Q: What does r²SCAN give for ScTa3O9 in Pmc21?
A: The magnetic moment is 0.00 μB/formula unit.

Q: What does PBEsol give for the Fe-Co-Pd compound Fe10CoPd in C2/m (remark: another spin order may be lower)?
A: The magnetic moment is 27.11 μB/formula unit.

Task: estimate the r2SCAN+U result for the barium gadolinium uranium oxide Ba2GdUO6 in Fm-3m.
Answer: magnetic moment 8.0 μB/formula unit

Task: estimate the PBE result for titanium monoarsenide in Fm-3m.
Answer: magnetic moment 0.00 μB/formula unit

Q: What does r²SCAN give for the scandium titanium oxide Sc2TiO5 in Cmcm?
A: The magnetic moment is 0.00 μB/formula unit.

Task: estimate the r²SCAN result for the Zr-Ir-Ga compound Zr4IrGa in P4/mcc.
Answer: magnetic moment 0.00 μB/formula unit

Q: What does r2SCAN+rVV10 give for Ge4Se3S in P-1?
A: The magnetic moment is 0.00 μB/formula unit.

Q: What does LDA give for the U-Co-In compound U2Co2In in P4/mbm?
A: The magnetic moment is 0.00 μB/formula unit.

Task: estimate the HSEsol result for the La-Au-Sn-Bi compound La11Au12SnBi16 in P-4.
Answer: magnetic moment 0.00 μB/formula unit

Q: What does r²SCAN give for calciotantite (CaO11Ta4)?
A: The magnetic moment is 0.00 μB/formula unit.

Q: What does r2SCAN+U give for Zn2Fe3O6 in C2/m?
A: The magnetic moment is 6.00 μB/formula unit.

Task: estimate the PBEsol+SOC result for the Yb-Lu-Co compound Yb3LuCo8 in P-4m2 (remark: 4f moments left out; another spin order may be lower).
Answer: magnetic moment 9.17 μB/formula unit

Task: estimate the r2SCAN+rVV10 result for ZnGaPS in Pbcn.
Answer: magnetic moment 0.00 μB/formula unit

Task: estimate the r²SCAN result for the manganese iron nickel germanide Mn4FeNi3Ge4 in Imm2 (remark: another spin order may be lower).
Answer: magnetic moment 16.76 μB/formula unit

Task: estimate the r²SCAN result for the vanadium tungsten oxide VWO4 in Pmn2_1 (remark: another spin order may be lower).
Answer: magnetic moment 2.16 μB/formula unit

Q: What does r²SCAN give for the Sc-Mn-Rh compound ScMnRh2 in P4/mmm?
A: The magnetic moment is 4.48 μB/formula unit.

Task: estimate the r²SCAN result for ZnTe in F-43m.
Answer: magnetic moment 0.00 μB/formula unit

Task: estimate the r²SCAN result for the molybdenum iron silicide Mo4Fe4Si7 in I4/mmm.
Answer: magnetic moment 0.00 μB/formula unit

Q: What does r2SCANh give for YInTe2 in R-3m?
A: The magnetic moment is 0.00 μB/formula unit.

Task: estimate the HSE06 result for the copper tin fluoride CuSnF6 in P-1 (remark: other calculations of this phase find no net moment).
Answer: magnetic moment 1.00 μB/formula unit

Q: What does PBEsol give for the Mn-Fe-Al compound MnFe2Al3 in P4/mmm?
A: The magnetic moment is 3.17 μB/formula unit.

Q: What does HSE06 give for HfMoO4 in Cmmm?
A: The magnetic moment is 2.00 μB/formula unit.

Task: estimate the HSE06+D3(BJ) result for HfTiBr6 in P-31m (remark: doubtful).
Answer: magnetic moment 0.00 μB/formula unit

Q: What does r2SCAN+U give for scandium orthovanadate in Cmcm?
A: The magnetic moment is 0.00 μB/formula unit.

Task: estimate the HSE06+D3(BJ) result for HfVSnS6 in Cm (remark: another spin order may be lower).
Answer: magnetic moment 1.00 μB/formula unit

Task: estimate the r²SCAN result for the Gd-Pt compound GdPt in Pnma.
Answer: magnetic moment 7.27 μB/formula unit

Task: estimate the r²SCAN result for MnNiAs2 in P-3m1.
Answer: magnetic moment 0.00 μB/formula unit

Task: estimate the BEEF-vdW result for TiCrN2 in P4/mmm (remark: other calculations of this phase find no net moment).
Answer: magnetic moment 2.52 μB/formula unit

Q: What does r²SCAN give for the lanthanum palladium oxide La2Pd2O7 in Fd-3m?
A: The magnetic moment is 0.00 μB/formula unit.

Task: estimate the r²SCAN result for Cl8CoS in P1.
Answer: magnetic moment 0.00 μB/formula unit

Task: estimate the r²SCAN result for the strontium iron aluminum oxide SrFeAlO4 in C2.
Answer: magnetic moment 0.00 μB/formula unit

Task: estimate the LDA result for the Cu-Co-Ni compound CuCo2Ni in I-4m2 (remark: another spin order may be lower).
Answer: magnetic moment 3.63 μB/formula unit